Q: What does DFT-PBEsol give for Pd5Bi [Cmme, no. 67]?
A: The volume of the unit cell (Z = 4) is 383.6 Å³.

Task: estimate the DFT-r2SCAN result for PbMgO3 [R3c, no. 161].
Answer: volume of the unit cell (hexagonal axes) 361.8 Å³, number of atoms in the cell 30 and volume per atom 12.06 Å³

Task: estimate the DFT-PBEsol result for Pb3SnSSe3 [Cm, no. 8] (remark: doubtful: it relaxed to a cell whose proportions differ from the given one's by over 8%).
Answer: volume of the unit cell (16 atoms) 434.2 Å³

Q: What does DFT-HSE06 give for TiRuAl5 [P4/mmm, no. 123]?
A: The volume of the unit cell (Z = 1) is 111.5 Å³.

Q: What does DFT-r2SCAN give for Ni7PdAl4 [Pm]?
A: The volume of the unit cell (Z = 1) is 139.8 Å³.

Q: What does BLYP give for Tl3PS4 [Pnma] (remark: it relaxed far from the starting structure)?
A: The volume of the unit cell (32 atoms) is 1105 Å³.

Task: estimate the DFT-PBEsol result for Sn2SiN4 [Imma].
Answer: volume of the unit cell 321.7 Å³, number of atoms in the cell 28 and volume per atom 11.49 Å³

Task: estimate the DFT-r2SCAN result for AgCNS [R3m, no. 160].
Answer: volume of the unit cell (hexagonal axes) 272.5 Å³ and number of formula units Z 3

Q: What does OFR2 give for full-Heusler MnRu2Sb?
A: The volume of the unit cell is 235.4 Å³ and the number of atoms in the cell is 16.

Task: estimate the vdW-DF2 result for NbI5 [P-1, no. 2].
Answer: volume of the unit cell (Z = 2) 525.4 Å³

Task: estimate the PET-MAD-S 1.6 (machine-learned potential) result for Ti4Al3 [P63/m].
Answer: volume of the unit cell (14 atoms) 229.3 Å³

Task: estimate the DFT-r2SCAN result for LiIrSe2 [R-3m, no. 166].
Answer: volume of the unit cell (hexagonal axes, Z = 3) 223.7 Å³

Task: estimate the DFT (LDA) result for 4H-Ge [P63/mmc].
Answer: volume of the unit cell 174.4 Å³, number of atoms in the cell 8 and volume per atom 21.80 Å³

Task: estimate the DFT-r2SCAN result for MnFeAl2 [Pmmm].
Answer: volume of the unit cell 52.96 Å³ and number of atoms in the cell 4

Q: What does DFT-HSE06 give for double perovskite Sr2AlTaO6 [Fm-3m]?
A: The volume of the unit cell (Z = 4) is 471.7 Å³.

Task: estimate the rev-vdW-DF2 result for rock-salt CdS.
Answer: volume of the unit cell (Z = 4) 162.8 Å³ and volume per atom 20.35 Å³